First-principles data

compound	space group	system	method	remark	result
4H-barium ruthenium trioxide	P63/mmc	-	DFT-LDA	-	electronic DOS in a window of about ±0.4 eV centered on the Fermi energy 0.616 states/eV per atom
O7 Ru1 Y3	Amm2	-	r2SCAN and HSE06	-	11 component of the elastic stiffness tensor in Voigt notation 299 GPa; 12 component of the elastic stiffness tensor in Voigt notation 127 GPa; 13 component of the elastic stiffness tensor in Voigt notation 77.7 GPa; 22 component of the elastic stiffness tensor in Voigt notation 293 GPa; 23 component of the elastic stiffness tensor in Voigt notation 93.7 GPa; 33 component of the elastic stiffness tensor in Voigt notation 136 GPa
rutile germanium(IV) oxide	P42/mnm	self-trapped electron polaron	r2SCAN meta-GGA	no self-trapped carrier was found	E_trap 0.00 eV
F7 Ta1 Yb1	P21/m	-	r2SCAN shifted to the HSE06 gap + SOC	-	calculated energy difference ΔE (absorption onset minus band gap) 0.00 eV; direct absorption onset at α = 10 μm⁻¹ 1.37 eV
Be1 Cd3 Se4	P-43m	interstitial hydrogen atom, at the chemical potential limit most favorable to the defect	r2SCAN+rVV10 with HSE06 band edges	-	E_f(q = +1, EF = E_VBM) 0.56 eV; E_f(q = -1, EF = E_VBM) 3.53 eV
β-platinic oxide	Pnnm	-	r2SCAN meta-GGA	-	binding energy per atom relative to free atoms (SOC included) 4.26 eV per atom
c-elemental silicon	-	complex of substitutional antimony and substitutional carbon	HSE06 hybrid DFT	shallow levels aren't counted	highest stable q 1 e; q_min (most negative stable charge) -1 e
Ag1 Al1 Te4 Zn2	I-42m	silver vacancy, at the chemical potential limit most favorable to the defect	r2SCAN+rVV10 with HSE06 band edges	-	defect formation enthalpy with the Fermi energy at midgap -0.12 eV
Au1 Ru1 Zr2	P4/mmm	-	r2SCAN meta-GGA	-	DOS at EF with SOC 0.73 per eV per atom
film of Ir4Si5 (100) on BaPdS2 (110)	-	-	r2SCAN+rVV10 with HSE06 band edges	this method failed a lab check: a barrier's change between two metals on one substrate	electron barrier height 0.15 eV; hole barrier height 1.05 eV
B1 Be2 H1 O3	R-3c	ε_biax = -3% in the (0001) plane	HSEsol	-	calculated Eg^dir 7.690 eV
Cd1 S2 Zn1	P4/mmm	-	r2SCAN meta-GGA	-	average volume per atom 18 A^3/atom
Ag1 Au6 Sr2 Zn1	C2/m	-	r2SCAN meta-GGA	-	Vzz(Zn) -6.95 ×10²¹ V/m²; (Vxx − Vyy)/Vzz at the Zn site 0.17; Zn quadrupolar coupling magnitude 20.5 MHz; highest-frequency Zn NQR line 6.12 MHz
Co1 Cu1 F6 Na2	P21/c	-	HSE06 hybrid DFT	-	calculated energy band gap 3.2 eV
Ag1 Cd2 Ga1 Te4	I-42m	+1% (001) biaxial strain, out-of-plane dimension fixed	r2SCAN meta-GGA	-	lowest zone-center optical phonon frequency (negative if imaginary) 34.08 1/cm
P42/mnm MoO2(100) on I-42d AgInTe2(110)	-	-	r2SCAN+rVV10	-	minimum interfacial distance 3.24 Å; interface dipole potential 1.05 eV